First-principles data

monoclinic Nb2SrO6 / r2SCAN / highest polar longitudinal optical phonon frequency: 876 cm⁻¹
MgTi2O2(PO4)2 (space group P21/c) / r2SCAN / highest polar longitudinal optical phonon frequency: 1219 cm⁻¹